DFT results

Crystal & Space group & System & Theory & Result & observed \\
\hline
Pb3EuSe4 & Cmmm & - & r2SCAN+rVV10 & calculated density 7.81 g/cm^3; formation energy with respect to competing phases 8 meV atom⁻¹; E$_{coh}$ 3.90 eV per atom; density of states at the Fermi energy 0.12 per eV per atom & - \\
ZnInGaAl$_2$ & I4mm & - & r²SCAN & calculated density 5.29 g/cm^3; formation energy with respect to competing phases 70 meV atom⁻¹; E$_{coh}$ 2.71 eV per atom; density of states at the Fermi energy 0.30 per eV per atom & - \\
LuTaIr$_2$ & Fm-3m & - & r²SCAN & calculated density 17.79 g/cm^3; formation energy with respect to competing phases 292 meV atom⁻¹; E$_{coh}$ 7.23 eV per atom; density of states at the Fermi energy 0.92 per eV per atom & - \\
Na$_3$Mn$_4$O$_8$ & C2/m & - & r²SCAN & calculated density 4.17 g/cm^3; E$_{coh}$ 4.66 eV per atom & - \\
As$_2$TeSe$_2$ & P2$_1$/c & - & r2SCAN+rVV10 & calculated density 5.23 g/cm^3; formation energy with respect to competing phases -2 meV atom⁻¹; E$_{coh}$ 2.90 eV per atom & - \\
YNi2Zn7 & Cmmm & no spin & r²SCAN & calculated density 7.59 g/cm^3; E$_{coh}$ 2.61 eV per atom; density of states at the Fermi energy 0.47 per eV per atom & - \\
TcBe$_2$ & P6$_3$/mmc & - & r²SCAN & calculated density 6.65 g/cm^3; E$_{coh}$ 5.04 eV per atom; density of states at the Fermi energy 0.39 per eV per atom & - \\
CaNiBi & F-43m & - & r²SCAN & calculated density 7.35 g/cm^3; formation energy with respect to competing phases 206 meV atom⁻¹; E$_{coh}$ 3.43 eV per atom; density of states at the Fermi energy 0.96 per eV per atom & - \\
H$_3$B$_7$O$_9$ & R3 & - & GGA-PBE & calculated density 0.70 g/cm^3; formation energy with respect to competing phases 21 meV atom⁻¹; E$_{coh}$ 6.00 eV per atom & - \\
BaZrWO6 & P6322 & - & r²SCAN & calculated density 5.90 g/cm^3; formation energy with respect to competing phases 89 meV atom⁻¹; E$_{coh}$ 6.71 eV per atom & - \\
LaTiO$_2$N & P-3m1 & - & r²SCAN & calculated density 6.28 g/cm^3; formation energy with respect to competing phases 44 meV atom⁻¹; E$_{coh}$ 6.77 eV per atom & - \\
Na$_3$PO$_4$ & I-42m & - & r²SCAN & calculated density 2.69 g/cm^3; formation energy with respect to competing phases 47 meV atom⁻¹; E$_{coh}$ 4.57 eV per atom & Na3PO4 (P-421c): cohesive energy = 3550.7 kJ/mol (enthalpy of atomisation at 298.15 K) \\
InGaUO6 & P312 & - & r²SCAN & calculated density 7.90 g/cm^3; formation energy with respect to competing phases 60 meV atom⁻¹; E$_{coh}$ 5.56 eV per atom & - \\
CaBeSi & P4/nmm & - & r²SCAN & calculated density 2.36 g/cm^3; formation energy with respect to competing phases 78 meV atom⁻¹; E$_{coh}$ 3.87 eV per atom; density of states at the Fermi energy 0.09 per eV per atom & - \\
K$_2$CoI$_4$ & P2$_1$/m & - & r2SCAN+rVV10 & calculated density 3.88 g/cm^3; formation energy with respect to competing phases -11 meV atom⁻¹; E$_{coh}$ 2.89 eV per atom & - \\
NiPtAl & P-3m1 & - & r²SCAN & calculated density 11.86 g/cm^3; formation energy with respect to competing phases 62 meV atom⁻¹; E$_{coh}$ 5.34 eV per atom; density of states at the Fermi energy 0.44 per eV per atom & - \\
Ca$_2$ScAsO$_6$ & I4/m & - & r²SCAN & calculated density 4.38 g/cm^3; E$_{coh}$ 5.67 eV per atom & - \\
SbBO3 & P21/c & - & r²SCAN & calculated density 4.26 g/cm^3; E$_{coh}$ 5.39 eV per atom & - \\
Pd6Bi2As & P-62m & - & r²SCAN & calculated density 11.54 g/cm^3; formation energy with respect to competing phases 65 meV atom⁻¹; E$_{coh}$ 3.82 eV per atom; density of states at the Fermi energy 0.46 per eV per atom & - \\
GaNbO4 & P2/c & - & r2SCAN+rVV10 & calculated density 5.96 g/cm^3; formation energy with respect to competing phases -21 meV atom⁻¹; E$_{coh}$ 6.16 eV per atom & - \\
Ag$_5$Mn$_4$O$_{10}$ & P1 & - & r2SCAN+U & calculated density 6.52 g/cm^3 & - \\
Bi$_2$PoTe$_2$ & R-3m & - & rev-vdW-DF2 & calculated density 8.23 g/cm^3; formation energy with respect to competing phases 22 meV atom⁻¹; density of states at the Fermi energy 0.00 per eV per atom & - \\
KI3Cl2 & P21/m & - & r²SCAN & calculated density 3.38 g/cm^3; formation energy with respect to competing phases 7 meV atom⁻¹; E$_{coh}$ 2.03 eV per atom & - \\
Be$_2$PdS$_3$ & Imm2 & - & r²SCAN & calculated density 3.82 g/cm^3; formation energy with respect to competing phases 236 meV atom⁻¹; E$_{coh}$ 4.16 eV per atom; density of states at the Fermi energy 0.57 per eV per atom & - \\